Calculated properties

compound & space group & method & calculated E$_{g}$^dir − E$_{g}$ (DD-RSH-CAM) [eV] \\
\hline
CuCd$_{2}$AlTe$_{4}$ & I$\bar{4}$ & DD-RSH-CAM with spin-orbit coupling & 0.00 \\
Na$_{4}$TeO$_{5}$ & P$\bar{1}$ & DD-RSH-CAM with spin-orbit coupling & 0.13 \\